Calculated properties

compound; symmetry; functional; remark; result; expt.
magnesium iridium platinum boride Mg2Ir5PtB2; P4/mbm, no. 127; DFT (r2SCAN); -; "energy above hull (E_hull) 66 meV per atom; atomization energy per atom 6.09 eV atom⁻¹; D(E_F) 0.54 per eV per atom; unrenormalised electronic heat capacity coefficient 12.7 mJ/(mol K²); density 15.2 g cm⁻³; formation energy with SOC -0.368 eV atom⁻¹"; -
Ba3Hf2O7; I4/mmm; DFT (r2SCAN); -; "S_vib(50 K) 31 J/(mol K); S_vib(100 K) 103 J/(mol K); S_vib(200 K) 229 J/(mol K); S_vib(298 K) 324 J/(mol K); S_vib(600 K) 515 J/(mol K); S_vib(1000 K) 664 J/(mol K)"; -
calcium arsenide CaAs2; P2_1/m, no. 11; DFT (r2SCAN); -; "energy above hull (E_hull) 19 meV per atom; atomization energy per atom 3.47 eV atom⁻¹; D(E_F) 0.008 per eV per atom; unrenormalised electronic heat capacity coefficient 0.06 mJ/(mol K²); density 4.55 g cm⁻³"; -
Ba-Ag-In-Sn compound Ba2Ag3In4Sn; P-4m2, no. 115; DFT (r2SCAN); -; "energy above hull (E_hull) 40 meV per atom; atomization energy per atom 2.96 eV atom⁻¹; D(E_F) 0.47 per eV per atom; unrenormalised electronic heat capacity coefficient 11.0 mJ/(mol K²); density 7.08 g cm⁻³; formation energy with SOC -0.409 eV atom⁻¹"; -
Gd2CI; P6_3/mmc, no. 194; r2SCAN, quasi-harmonic to first order, at constant pressure, with the electrons' part, if any; -; C_P (r²SCAN, T = 300 K) 95.6 J/(mol K); -
Ti-Rh-Pd-Au compound TiRhPdAu; Pmmm, no. 47; DFT (r2SCAN); -; "energy above hull (E_hull) 9 meV per atom; atomization energy per atom 4.99 eV atom⁻¹; D(E_F) 0.19 per eV per atom; unrenormalised electronic heat capacity coefficient 1.76 mJ/(mol K²); density 12.51 g cm⁻³; formation energy with SOC -0.600 eV atom⁻¹"; -
SrPt2In3; Cmcm; DFT (r2SCAN); -; "energy above hull (E_hull) 105 meV per atom; atomization energy per atom 4.06 eV atom⁻¹; D(E_F) 0.36 per eV per atom; unrenormalised electronic heat capacity coefficient 5.10 mJ/(mol K²); density 10.07 g cm⁻³; formation energy with SOC -0.645 eV atom⁻¹"; -
ordered Sr0.5Ca0.5O; I4_1/amd, no. 141; DFT (r2SCAN); -; "Cv (T = 50 K) 6.4 J/(mol K); Cv (T = 100 K) 21.2 J/(mol K); Cv (T = 200 K) 37.6 J/(mol K); Cv (T = 298 K) 43.6 J/(mol K); Cv (T = 600 K) 48.2 J/(mol K); Cv (T = 1000 K) 49.2 J/(mol K)"; -
gold gallium oxide AuGaO2; R-3m, no. 166; DFT (r2SCAN); -; "Cv (T = 50 K) 18.0 J/(mol K); Cv (T = 100 K) 36.8 J/(mol K); Cv (T = 200 K) 64.4 J/(mol K); Cv (T = 298 K) 79.2 J/(mol K); Cv (T = 600 K) 93.6 J/(mol K); Cv (T = 1000 K) 97.6 J/(mol K)"; -
silver magnesium gallium selenide AgMgGaSe3; Cm, no. 8; r2SCAN+rVV10; -; "Cv (T = 50 K) 55.2 J/(mol K); Cv (T = 100 K) 98.4 J/(mol K); Cv (T = 200 K) 131.4 J/(mol K); Cv (T = 298 K) 141.0 J/(mol K); Cv (T = 600 K) 147.6 J/(mol K); Cv (T = 1000 K) 148.8 J/(mol K)"; -
amorphous Si70La25Zr5 oxide; -; r2SCAN+rVV10; a learned potential made the glass; "vibrational entropy S_vib at room temperature 2.07 k_B per atom; energy of zero-point motion 90.6 meV per atom"; -
Nb2O5; C2/m; DFT-PBEsol; doubtful: a label or description may not fit the structure that was computed; "minimum optical phonon frequency ω_min at the Γ point (imaginary modes negative) 83.70 cm-1; average linear thermal expansion coefficient at room temperature -5.590 ppm/°C; overall Grueneisen parameter (T = 300 K) -0.185; isobaric heat capacity at room temperature 131.39 J/(mol K); absolute entropy at 298.15 K 153.44 J/(mol K)"; "Nb2O5 (high-temperature form, P2/m): heat capacity 31.57 cal/(mol K) (298 K), standard entropy 137.2 J/(mol K); Nb2O5 (phase not stated): linear thermal expansion coefficient 2.6 10⁻⁶/K"